O-site N in thortveitite (scandium disilicate) in C2/m, no. 12 (4i site at (0.39, 0, 0.72), under the growth conditions most favorable for the defect) was studied in r2SCAN with HSE06 band edges (remark: further charges may be stable), where its E_f(q = +3, E_F = E_VBM) equals -1.83 eV, its E_f(q = +2, E_F = E_VBM) equals -0.59 eV, its E_f(q = +1, E_F = E_VBM) equals 0.75 eV, its E_f(q = 0, E_F = E_VBM) equals 2.29 eV and its E_f(q = -1, E_F = E_VBM) equals 5.25 eV.